Simulation summary

La-Zr-Ti-Ir compound LaZrTiIr2 [#119] by r2SCAN meta-GGA => formation energy relative to the convex hull 23 meV per atom, cohesion energy 6.55 eV per atom, DOS at the Fermi level 0.80 per eV per atom, γ_bare 9.40 mJ/(mol K²), density ρ 10.25 g/cm3, formation energy per atom including spin-orbit coupling -0.839 eV per atom
NdIr2Si2 [P4/nmm] by r2SCAN meta-GGA (remark: 4f levels left out) => formation energy relative to the convex hull 26 meV per atom, DOS at the Fermi level 0.48 per eV per atom, γ_bare 5.65 mJ/(mol K²), density ρ 11.32 g/cm3, formation energy per atom including spin-orbit coupling -1.114 eV per atom
V-Mo-Cr compound V3Mo6Cr2 [#12] by r2SCAN meta-GGA => formation energy relative to the convex hull 75 meV per atom, cohesion energy 5.01 eV per atom, DOS at the Fermi level 0.58 per eV per atom, γ_bare 15.0 mJ/(mol K²), density ρ 8.67 g/cm3
Y8GaGe5 (yttrium gallium germanide) [#82] by r2SCAN meta-GGA => formation energy relative to the convex hull 34 meV per atom, cohesion energy 4.87 eV per atom, DOS at the Fermi level 0.52 per eV per atom, γ_bare 17.2 mJ/(mol K²), density ρ 5.46 g/cm3
V5Si4 [P41212] by r2SCAN meta-GGA => formation energy relative to the convex hull 77 meV per atom, cohesion energy 5.18 eV per atom, DOS at the Fermi level 0.72 per eV per atom, γ_bare 15.21 mJ/(mol K²), density ρ 5.13 g/cm3
Sr2Cu2Si (strontium copper silicide) [#15] by r2SCAN meta-GGA => formation energy relative to the convex hull 73 meV per atom, cohesion energy 3.43 eV per atom, DOS at the Fermi level 0.22 per eV per atom, γ_bare 2.60 mJ/(mol K²), density ρ 4.82 g/cm3
Hf3NiPd3As4 (hafnium nickel palladium arsenide) [#6] by r2SCAN meta-GGA => formation energy relative to the convex hull 18 meV per atom, cohesion energy 5.14 eV per atom, DOS at the Fermi level 0.09 per eV per atom, γ_bare 2.3 mJ/(mol K²), density ρ 10.55 g/cm3, formation energy per atom including spin-orbit coupling -0.815 eV per atom
Cu3CrTe3S [#160] by r2SCAN meta-GGA => formation energy relative to the convex hull 95 meV per atom, cohesion energy 3.35 eV per atom, DOS at the Fermi level 0.27 per eV per atom, γ_bare 5.12 mJ/(mol K²), density ρ 5.66 g/cm3, formation energy per atom including spin-orbit coupling -0.233 eV per atom
SrMg5Si2 (strontium magnesium silicide) [#71] by r2SCAN meta-GGA => formation energy relative to the convex hull 37 meV per atom, cohesion energy 2.68 eV per atom, DOS at the Fermi level 0.27 per eV per atom, γ_bare 5.04 mJ/(mol K²), density ρ 2.39 g/cm3
Rh3H8 [Pm-3m] by r2SCAN meta-GGA => formation energy relative to the convex hull 8 meV per atom, cohesion energy 3.21 eV per atom, DOS at the Fermi level 0.29 per eV per atom, γ_bare 7.4 mJ/(mol K²), density ρ 7.11 g/cm3
Y8PtGe3Te4 [R-3m] by r2SCAN+rVV10 => formation energy relative to the convex hull 53 meV per atom, cohesion energy 5.34 eV per atom, DOS at the Fermi level 0.37 per eV per atom, γ_bare 13.9 mJ/(mol K²), density ρ 6.24 g/cm3, formation energy per atom including spin-orbit coupling -1.396 eV per atom
Ba-Sr-Ca compound Ba2Sr5Ca2 [#12] by r2SCAN meta-GGA => formation energy relative to the convex hull 61 meV per atom, cohesion energy 1.86 eV per atom, DOS at the Fermi level 0.96 per eV per atom, γ_bare 20.43 mJ/(mol K²), density ρ 2.59 g/cm3
Sc-Mg-Cu compound ScMgCu10 [#47] by r2SCAN meta-GGA => formation energy relative to the convex hull 47 meV per atom, cohesion energy 3.79 eV per atom, DOS at the Fermi level 0.42 per eV per atom, γ_bare 12.0 mJ/(mol K²), density ρ 7.16 g/cm3
Rh-Zn-In compound Rh2ZnIn2 [#71] by r2SCAN meta-GGA => formation energy relative to the convex hull 47 meV per atom, cohesion energy 3.86 eV per atom, DOS at the Fermi level 0.31 per eV per atom, γ_bare 3.70 mJ/(mol K²), density ρ 9.65 g/cm3
NbNi3Si2 (niobium nickel silicide) [#12] by r2SCAN meta-GGA => formation energy relative to the convex hull 86 meV per atom, cohesion energy 5.51 eV per atom, DOS at the Fermi level 0.66 per eV per atom, γ_bare 9.36 mJ/(mol K²), density ρ 7.26 g/cm3
T2-V5SiB2 by r2SCAN meta-GGA => formation energy relative to the convex hull 0.0 meV per atom, cohesion energy 5.81 eV per atom, DOS at the Fermi level 0.42 per eV per atom, γ_bare 7.84 mJ/(mol K²), density ρ 5.71 g/cm3
CaIn5Bi2 [Pbam] by r2SCAN+rVV10 => formation energy relative to the convex hull 64 meV per atom, cohesion energy 2.77 eV per atom, DOS at the Fermi level 0.33 per eV per atom, γ_bare 6.32 mJ/(mol K²), density ρ 7.74 g/cm3, formation energy per atom including spin-orbit coupling -0.196 eV per atom
Sc-Rh-Zn compound ScRhZn [#189] by r2SCAN meta-GGA => formation energy relative to the convex hull 87 meV per atom, cohesion energy 4.37 eV per atom, DOS at the Fermi level 0.67 per eV per atom, γ_bare 4.71 mJ/(mol K²), density ρ 7.26 g/cm3
Rb3PbCu2F9 (rubidium lead copper fluoride) [#164] by r2SCAN meta-GGA => formation energy relative to the convex hull 54 meV per atom, cohesion energy 3.82 eV per atom, DOS at the Fermi level 0.12 per eV per atom, γ_bare 4.3 mJ/(mol K²), density ρ 5.33 g/cm3, formation energy per atom including spin-orbit coupling -2.416 eV per atom
VRh2Pt3 [Fddd] by r2SCAN meta-GGA => formation energy relative to the convex hull 55 meV per atom, cohesion energy 5.76 eV per atom, DOS at the Fermi level 1.05 per eV per atom, γ_bare 14.82 mJ/(mol K²), density ρ 16.19 g/cm3, formation energy per atom including spin-orbit coupling -0.330 eV per atom
LaPdAg [Pnma] by r2SCAN meta-GGA => formation energy relative to the convex hull 0.0 meV per atom, cohesion energy 4.27 eV per atom, DOS at the Fermi level 0.48 per eV per atom, γ_bare 3.39 mJ/(mol K²), density ρ 8.62 g/cm3
NaHfTe2 [P-3m1] by r2SCAN+rVV10 => formation energy relative to the convex hull 27 meV per atom, cohesion energy 4.20 eV per atom, DOS at the Fermi level 0.48 per eV per atom, γ_bare 4.52 mJ/(mol K²), density ρ 6.96 g/cm3, formation energy per atom including spin-orbit coupling -0.987 eV per atom
Ta-Nb-Cr compound Ta4NbCr [#123] by r2SCAN meta-GGA => formation energy relative to the convex hull 61 meV per atom, cohesion energy 6.90 eV per atom, DOS at the Fermi level 1.08 per eV per atom, γ_bare 15.30 mJ/(mol K²), density ρ 14.15 g/cm3, formation energy per atom including spin-orbit coupling 0.048 eV per atom
Sc4Al3Ge [Pmm2] by r2SCAN meta-GGA => formation energy relative to the convex hull 107 meV per atom, cohesion energy 4.38 eV per atom, DOS at the Fermi level 0.76 per eV per atom, γ_bare 14.32 mJ/(mol K²), density ρ 3.36 g/cm3